Within PET-MAD-S 1.6+D3(BJ) (machine-learned potential), rhombohedral AlYLu2O6 [R-3] is found to have a frequency of the lowest Γ-point optical mode (negative values denote imaginary frequencies) of 123.7 cm⁻¹, a mean κ_lat (T = 300 K) of 8.358 W/(m·K), a κL (⊥ c, 300 K) of 9.284 W/(m·K), a κL,c(300 K) of 6.505 W/(m·K) and a direction-averaged lattice contribution to the thermal conductivity at room temperature with every element isotopically pure of 8.360 W/(m·K).
Within r2SCAN+rVV10, monoclinic PtIr2N10H30Cl10 [C2/m] is found to have a formation enthalpy of -0.63 eV per atom.
orthorhombic Ru5WTa6 [Immm] was studied in DFT-r2SCAN, where its theoretical density equals 15.5 g/cm3.
Within DFT-HSE06, cubic AlYLaCd [F-43m] (on the lattice of MgLaYAl) is found to have a calculated energy gap of 0.00 eV.